Formula & Space group & Theory & Result \\
\hline
TbNaO2 & I4_1/amd, #141 & DFT (r2SCAN) & electron Frohlich coupling 2.25; electron polaron binding 139 meV; electron polaron mass 0.64 m_e; mean longitudinal polar phonon 60 meV \\
Cs2GeCl6 & Fm-3m, #225 & r2SCAN+rVV10 and r2SCAN & electron Frohlich coupling 2.86; electron polaron binding 68 meV; electron polaron mass 1.1 m_e; hole Frohlich coupling 5.96; mean longitudinal polar phonon 23 meV \\
CH10AlFN2O6P2 & Cmcm, #63 & r2SCAN+rVV10 and r2SCAN & electron Frohlich coupling 2.50; electron polaron binding 191 meV; electron polaron mass 0.93 m_e; hole Frohlich coupling 9.23; mean longitudinal polar phonon 74 meV \\
Ba2PCl & R-3m & r2SCAN+rVV10 and r2SCAN & electron Frohlich coupling 1.95; electron polaron binding 56 meV; electron polaron mass 0.71 m_e; hole Frohlich coupling 4.35; hole polaron binding 128 meV; mean longitudinal polar phonon 28 meV \\
ordered Ge0.125Si0.875 & P-43m, #215 & DFT (r2SCAN) & electron Frohlich coupling 0.000; electron polaron binding 0.005 meV; electron polaron mass 0.31 m_e; hole Frohlich coupling 0.000; hole polaron binding 0.005 meV; hole polaron mass 0.32 m_e \\
AlSr3Sb3 & Cmce, #64 & r2SCAN+rVV10 and r2SCAN & electron Frohlich coupling 0.850; electron polaron binding 17 meV; electron polaron mass 0.52 m_e; hole Frohlich coupling 0.961; hole polaron binding 19 meV; hole polaron mass 0.60 m_e \\
TlRb3Cl6 & P2_1/c, #14 & r2SCAN+rVV10 and r2SCAN & electron Frohlich coupling 5.55; hole Frohlich coupling 10.0; mean longitudinal polar phonon 18 meV \\
SnIn2MgAs4 & I-42m, #121 & r2SCAN+rVV10 and r2SCAN & electron Frohlich coupling 0.088; electron polaron binding 2.5 meV; electron polaron mass 0.052 m_e; hole Frohlich coupling 0.272; hole polaron binding 7.8 meV; mean longitudinal polar phonon 29 meV \\
GaInZnO4 & Cmcm, #63 & DFT (r2SCAN) & electron Frohlich coupling 1.23; electron polaron binding 70 meV; electron polaron mass 0.27 m_e; hole Frohlich coupling 4.03; hole polaron binding 252 meV; mean longitudinal polar phonon 56 meV \\
Cd2SrAs2 & P-3m1, #164 & r2SCAN+rVV10 and r2SCAN & electron Frohlich coupling 0.244; electron polaron binding 5.9 meV; electron polaron mass 0.075 m_e; hole Frohlich coupling 0.472; hole polaron binding 11 meV; hole polaron mass 0.32 m_e \\
CaYO4B & Pnma, #62 & DFT (r2SCAN) & electron Frohlich coupling 2.53; electron polaron binding 174 meV; electron polaron mass 1.0 m_e; hole Frohlich coupling 5.43; hole polaron binding 387 meV; mean longitudinal polar phonon 66 meV \\
zircon-type HoAsO4 & - & DFT (r2SCAN) & electron Frohlich coupling 1.97; electron polaron binding 124 meV; electron polaron mass 0.66 m_e; hole Frohlich coupling 5.75; mean longitudinal polar phonon 61 meV \\
Ba4SbAsO & I4mm, #107 & r2SCAN+rVV10 and r2SCAN & electron Frohlich coupling 1.23; electron polaron binding 26 meV; electron polaron mass 0.33 m_e; hole Frohlich coupling 1.50; hole polaron binding 32 meV; hole polaron mass 0.52 m_e \\
half-Heusler IrHfSb & F-43m, #216 & DFT (r2SCAN) & electron Frohlich coupling 0.220; electron polaron binding 5.5 meV; electron polaron mass 0.23 m_e; hole Frohlich coupling 0.359; hole polaron binding 9.1 meV; hole polaron mass 0.56 m_e \\
ZnBaPF & P4/nmm, #129 & DFT (r2SCAN) & electron Frohlich coupling 1.10; electron polaron binding 41 meV; electron polaron mass 0.32 m_e; mean longitudinal polar phonon 37 meV \\
Na3K2P3O10 & C2/c, #15 & DFT (r2SCAN) & electron Frohlich coupling 3.96; electron polaron binding 190 meV; electron polaron mass 1.4 m_e; hole Frohlich coupling 11.0; mean longitudinal polar phonon 45 meV \\
GeSe2O6 & Pa-3, #205 & DFT (r2SCAN) & electron Frohlich coupling 1.44; electron polaron binding 107 meV; electron polaron mass 0.57 m_e; mean longitudinal polar phonon 73 meV \\
Rb2CdP2O7 & P21/c & DFT (r2SCAN) & electron Frohlich coupling 3.91; electron polaron binding 152 meV; electron polaron mass 1.4 m_e; mean longitudinal polar phonon 37 meV \\
ScSb3S6 & P2_1/m, #11 & r2SCAN+rVV10 and r2SCAN & electron Frohlich coupling 1.42; electron polaron binding 38 meV; electron polaron mass 0.79 m_e; hole Frohlich coupling 1.98; hole polaron binding 53 meV; mean longitudinal polar phonon 26 meV \\
BiSnSr2P & P2_1/m, #11 & r2SCAN+rVV10 and r2SCAN & electron Frohlich coupling 0.346; electron polaron binding 7.2 meV; electron polaron mass 0.16 m_e; mean longitudinal polar phonon 20 meV \\
TiK2O3 & Cmcm, #63 & DFT (r2SCAN) & electron Frohlich coupling 6.10; hole Frohlich coupling 6.56; mean longitudinal polar phonon 47 meV \\
K2TiI6O18 & R-3, #148 & DFT (r2SCAN) & electron Frohlich coupling 5.52; hole Frohlich coupling 8.28; mean longitudinal polar phonon 48 meV \\
Sn12SrNa10 & I-43m, #217 & DFT (r2SCAN) & electron Frohlich coupling 0.426; electron polaron binding 7.6 meV; electron polaron mass 0.41 m_e; hole Frohlich coupling 0.669; hole polaron binding 12 meV; hole polaron mass 0.92 m_e \\
Rb3GaO3 & C2/m & DFT (r2SCAN) & electron Frohlich coupling 3.01; electron polaron binding 109 meV; electron polaron mass 0.73 m_e; hole Frohlich coupling 14.8; mean longitudinal polar phonon 35 meV \\
SnAg2BaSe3S & P1, #1 & r2SCAN+rVV10 and r2SCAN & electron Frohlich coupling 0.990; electron polaron binding 18 meV; electron polaron mass 0.32 m_e; hole Frohlich coupling 1.18; hole polaron binding 21 meV; hole polaron mass 0.48 m_e \\
GaMg2AgS4 & I-42m, #121 & DFT (r2SCAN) & electron Frohlich coupling 0.628; electron polaron binding 29 meV; electron polaron mass 0.27 m_e; hole Frohlich coupling 1.99; hole polaron binding 94 meV; hole polaron mass 3.4 m_e \\
WBaTeO5F2 & P2_1/c, #14 & DFT (r2SCAN) & electron Frohlich coupling 7.45; hole Frohlich coupling 5.83; mean longitudinal polar phonon 53 meV \\
AcOBr & P4/nmm, #129 & DFT (r2SCAN) & electron Frohlich coupling 2.45; electron polaron binding 92 meV; electron polaron mass 0.83 m_e; hole Frohlich coupling 3.73; hole polaron binding 144 meV; hole polaron mass 3.2 m_e \\
BiTaO4 & I41/a & DFT (r2SCAN) & electron Frohlich coupling 3.39; electron polaron binding 192 meV; hole Frohlich coupling 3.31; hole polaron binding 188 meV \\
SmRbS2 & R-3m, #166 & r2SCAN+rVV10 and r2SCAN & electron Frohlich coupling 2.04; electron polaron binding 71 meV; electron polaron mass 0.84 m_e; hole Frohlich coupling 2.46; hole polaron binding 86 meV; hole polaron mass 1.4 m_e \\
WSe2 & P63mc & r2SCAN+rVV10 and r2SCAN & electron Frohlich coupling 0.014; electron polaron binding 0.42 meV; electron polaron mass 0.55 m_e; hole Frohlich coupling 0.017; hole polaron binding 0.52 meV; hole polaron mass 0.84 m_e \\
Bi10Ca2O17 & P1, #1 & r2SCAN+rVV10 and r2SCAN & electron Frohlich coupling 4.17; electron polaron binding 187 meV; mean longitudinal polar phonon 43 meV \\